Simulation summary

formula; symmetry; case; functional; remark; result
Sc8O7; P-3m1; -; DFT-r2SCAN; -; "G 97 GPa; elastic modulus 243 GPa"
ordered In0.5Al0.5S; C2/c; n-type conduction; r2SCAN with spin–orbit coupling; The undoped crystal's own electrons and holes change the coefficient by 10 μV/K or more up to 10¹⁸ per cm³ at 900 K, and the second set's often at heavier doping and lower temperature too. Those values hang on the gap, and on giving electrons and holes the same relaxation time. r2SCAN usually makes a gap too narrow. HSE06 gives these bands a gap of 0.92 eV; "thermopower at 900 K for a doping level of 1e+18 cm⁻³ -253 μV/K; thermopower at 900 K for a doping level of 1e+19 cm⁻³ -284 μV/K; thermopower at 900 K for a doping level of 1e+20 cm⁻³ -128 μV/K"
YBi2O4Br; P4/mmm; at 300 K; DFT-r2SCAN; -; "50% quantile of the κ_L-weighted phonon frequency distribution for a 100 nm grain size 75 1/cm; 90% quantile of the κ_L-weighted phonon frequency distribution for a 100 nm grain size 313 1/cm"
CaFe2O4; Pnma; -; r2SCAN+U and HSE06; -; "high-frequency relative permittivity 5.09; ε_0 − ε_∞ 15.6; optical index n 2.26; optical anisotropy Δn 0.081; below-gap reflectance 0.149; electronic polarisability 10.3 Å³ per formula unit"